First-principles data

| Crystal | Space group | Method | Lattice vibrational free energy at 50 K [meV per atom] | Lattice vibrational free energy at 100 K [meV per atom] | Lattice vibrational free energy at 200 K [meV per atom] | Lattice vibrational free energy at 298 K [meV per atom] | Lattice vibrational free energy at 600 K [meV per atom] | Lattice vibrational free energy at 1000 K [meV per atom] |
|---|---|---|---|---|---|---|---|---|
| Y2Te4O11 | C2/c | DFT-r2SCAN | 61 | 59 | 48 | 29 | -68 | -251 |